First-principles data

Compound; Symmetry; Method; Result
fcc strontium; -; PBEsol; "unit cell volume 207.3 Å³; number of atoms in the cell 4"
3R-MoS2; R3m; r2SCAN+D3(BJ); "unit cell volume (hexagonal axes) 160.6 Å³; number of atoms in the cell 9; volume per atom 17.84 Å³"
RbKSr2Bi2; P4mm; HSE06; "unit cell volume 284.1 Å³; number of atoms in the cell 6"
LaPd₂Sb; R3̄m, rhombohedral; r²SCAN; unit cell volume (hexagonal axes, Z = 3) 268.9 Å³
Zr₂CoRuSi₂; C2/m, monoclinic; HSE06; "unit cell volume 182.7 Å³; number of formula units Z 2"
Mg₂NbN₃; Cmc2₁, orthorhombic; HSE06; unit cell volume (24 atoms) 313.9 Å³
C11b Cr₂Al; I4/mmm, tetragonal; HISS; "unit cell volume 72.52 Å³; number of formula units Z 2"
MgSc₂SnO₆; P6̄m2, hexagonal; optPBE-vdW; "unit cell volume 123.8 Å³; number of formula units Z 1; volume per atom 12.38 Å³"
Hf4NbC5; I4/m; HISS; "unit cell volume (Z = 2) 241.4 Å³; volume per atom 12.07 Å³"
Y₃Ni₂Au; P4/mmm, tetragonal; r²SCAN; "unit cell volume 122.8 Å³; number of formula units Z 1; volume per atom 20.47 Å³"
NiGeO₂; P1, triclinic; r2SCAN+U+rVV10; "unit cell volume (8 atoms) 93.36 Å³; volume per atom 11.67 Å³"
beta-GaS; P63/mmc; LDA; unit cell volume (Z = 4) 165.7 Å³